DFT results

1. Pr2ThS5 (space group Pnma), at 600 K: r2SCAN a-axis phonon thermal conductivity κ_ph 1.1 W/mK, κ_lat (b axis) 1.5 W/mK, lattice thermal conductivity κ_l in the c direction 1.3 W/mK
2. Ba2ZnSbP (space group P21/m): r2SCAN+rVV10 average Bader volume per Ba atom 30.3 Å^3, average Bader volume per Zn atom 20.7 Å^3, average Bader volume per Sb atom 51.0 Å^3, average Bader volume per P atom 35.7 Å^3
3. HfIr2 (space group I41/amd): r2SCAN+rVV10 average volume per atom 15.8 Å3/atom
4. Tl2PbInBr6 (space group R3): r2SCAN+rVV10 shifted to the HSE06 gap calculated E_onset − E_g 0.20 eV, direct absorption onset at α = 10 μm⁻¹ 0.65 eV, direct contribution to the absorption coefficient at 589 nm 0.00 per μm, ideal solar conversion efficiency of a 0.5 micron thick PV cell without phonon-assisted absorption 6.2 %
5. Ga3O3(PO4) (space group R3m), oxygen self-interstitial: DD-RSH-CAM (remark: further charges may be stable) (+2/+1) charge transition level above the VBM 1.66 eV, (+2/+1) charge transition level below the CBM 5.77 eV, (+1/0) charge transition level above the VBM 3.30 eV, donor ionization energy (+1/0) 4.13 eV, (0/−2) charge transition level above the VBM 4.67 eV, (0/−2) charge transition level below the CBM 2.76 eV
6. Sr2Fe2OS2F2 (space group I4/mmm): r2SCAN 11 component of the elastic stiffness tensor in Voigt notation 164 GPa, 12 component of the elastic stiffness tensor in Voigt notation 70.6 GPa, 13 component of the elastic stiffness tensor in Voigt notation 48.7 GPa, 33 component of the elastic stiffness tensor in Voigt notation 94.3 GPa, 44 component of the elastic stiffness tensor in Voigt notation 42.7 GPa, 66 component of the elastic stiffness tensor in Voigt notation 52.8 GPa
7. MoMn4C2 (space group C2/c), double counting: fixed, bands: pbesol, kelvin: 600: PBEsol+DMFT at 600 K with a fixed double counting magnetic-ion PDOS normalized to the total DOS at the poorer DMFT gap edge (0 when the gap is absent or determined by a wide band) 0.00 %
8. CaAg2Si2 (space group I4/mmm): r2SCAN nearest-neighbour Si–Si distance 2.28 Å, distance between the nearest silver and silicon atoms 2.60 Å, distance between the nearest calcium and silicon atoms 3.22 Å
9. RuB2 on β-Ga2O3(001): r2SCAN γ_int 1.17 J/m^2
10. Sr20BiAu7O32 (space group I-42m): r2SCANh calculated band gap including spin-orbit coupling 1.12 eV, crystal density 7.02 g/cm^3, decomposition energy ΔE_d (compound minus competing phases) 41 meV per atom
11. delafossite CuInO2: HSE06 HSE06 bulk modulus 139 GPa, shear modulus (HSE06) 41 GPa, HSE06 Young's modulus 111 GPa
12. Tl2ZrI2Cl4 (space group C2/m): r2SCAN+rVV10 distance to the convex hull 10 meV per atom, cohesive energy 3.62 eV atom⁻¹, crystal density 5.22 g/cm^3, SOC-corrected formation energy -1.477 eV atom⁻¹
13. TaNbAs2 (space group P3m1): PBEsol average DOS within approximately ±0.2 eV of the Fermi level 1.179 states/eV per atom
14. rhombohedral CsGeCl3, on the r2SCAN+rVV10 structure: B3LYP (remark: it relaxed far from the starting structure) calculated band gap E_g 2.96 eV
15. Y3Ge5 contact to 6H-SiC(000-1): r2SCAN with HSE06 band edges (remark: this method failed its lab check) electron barrier height 2.48 eV, hole barrier height 0.43 eV
16. MnGa4 (space group Pnnm): r2SCAN magnetic moment per atom 0.00 Bohr magnetons per atom
17. Au3AlSbBi (space group P21/m): HSE06 calculated band gap E_g 0.00 eV
18. Ag2In2GeSe6 (space group Cc), on the r2SCAN+rVV10 structure: B3LYP calculated direct gap E_g^dir 1.64 eV [experimental value: optical gap 1.55 eV (single crystal, 300 K)]
19. Ca3MgO4 (space group Cmmm), -1.6% uniaxial strain along [001]: DD-RSH-CAM calculated band gap E_g 7.38 eV
20. Cu2Ga2SeS3 (space group C2), chromium on the copper site, in the growth that favours it most: r2SCAN with HSE06 band edges midgap formation energy 1.36 eV
21. FeSeS (space group Pmn21), at 600 K: r2SCAN median mean free path of heat carriers 27 nm, median phonon group velocity (heat-carrying modes) 3.5 km s⁻¹, median relaxation time of heat-carrying phonons 7.3 ps
22. Eu3AuO6 (space group P-1): r2SCAN E_f -2.47 eV atom⁻¹
23. Y2HfGe2 (space group P4/mbm): r2SCAN average volume per atom 22.6 Å3/atom
24. FeZrBr7 (space group Pc): r2SCAN+U+rVV10 average net Bader charge per Fe atom 1.41 e, average net Bader charge per Zr atom 2.21 e, average net Bader charge per Br atom -0.52 e